DFT results

cobalt monoboride in #62, +1.5% [001]/[010] shear strain | r2SCAN meta-GGA | lowest zone-center optical phonon frequency (negative if imaginary) 199.3 cm⁻¹
NdTe(100) on top of In$_6$WO$_{12}$(11$\bar{2}$0) | r2SCAN+rVV10 (remark: this method failed a lab check: work of separation) | work of separation 1.91 J m⁻²